{"formula": "tetragonal ordered ZnGe₀.₅Si₀.₅N₂", "sg": "I4̄, tetragonal", "case": "Al_Zn defect, Wyckoff position 2a at (0, 0, 0), chemical potentials set by the host's decomposition phases", "xc": "r²SCAN with HSE06 band edges", "midgap formation energy [eV]": 0.05}
{"formula": "orthorhombic Nb₃Ir₅", "sg": "Amm2, orthorhombic", "xc": "r²SCAN", "frequency of the lowest Γ-point optical mode (negative values denote imaginary frequencies) [cm^-1]": 99.77}